First-principles data

| compound | functional | result |
|---|---|---|
| BP (100)/BaO (100) stack | r²SCAN+rVV10 | shortest distance across 1.32 Å |
| tetragonal MoO2 (100)/Zn2PN3 (100) stack | r²SCAN+rVV10 | shortest distance across 1.99 Å; interface dipole 1.52 eV |
| Si3Ge (110) [diamond structure (100)]/Sb2Se3 (100) stack | r²SCAN+rVV10 | shortest distance across 2.23 Å; interface dipole -0.62 eV |
| Cu3TaTe4 (110)/ZnCr2O4 (110) stack | r²SCAN+rVV10 | shortest distance across 1.98 Å |
| Yb3Si5 (10-10)/KBr (100) stack | r²SCAN+rVV10 | shortest distance across 2.96 Å; interface dipole 1.57 eV |
| R-3m YOF(0001) on Fd-3m Si(111) | r²SCAN+rVV10 | shortest distance across 3.34 Å |
| NbB2 (10-11)/Bi2Te3 (0001) stack | r²SCAN+rVV10 | shortest distance across 2.42 Å |
| P-3m1 NiTe2(0001) on P63/mmc WSe2(0001) | r²SCAN+rVV10 | shortest distance across 3.65 Å; interface dipole 0.10 eV |